Ni₆₁Au₂₂P₁₇ metallic glass / r2SCAN (remark: a learned potential made the glass; the alloy has partly unmixed) / 300 K resistivity by the Kubo-Greenwood (KG) method 111 uOhm cm
amorphous Zr72Ti18N10 / r2SCAN (remark: a learned potential made the glass; some cells are partly ordered) / 300 K resistivity by the Kubo-Greenwood (KG) method 177 uOhm cm
Zr₆₂W₃₈ metallic glass / r2SCAN (remark: a learned potential made the glass) / 300 K resistivity by the Kubo-Greenwood (KG) method 142 uOhm cm
a-Ni₅₃Ir₂₉N₁₃Si₅ / r2SCAN (remark: a learned potential made the glass) / 300 K resistivity by the Kubo-Greenwood (KG) method 127 uOhm cm